Calculated properties

Within HSE06 hybrid DFT, PuZnF5 (C2/c) is found to have a calculated band gap of 3.89 eV.
Within r2SCAN meta-GGA, Bi3Pd12Fe (P4/mmm) is found to have a calculated band gap of 0.00 eV.
Within PBEsol+DMFT, K3NbSe4 (I-43m) is found to have a calculated band gap of 1.94 eV.
MnCu2K3Br9 (P-3m1) was studied in HSE06 hybrid DFT, where its calculated band gap equals 0.00 eV.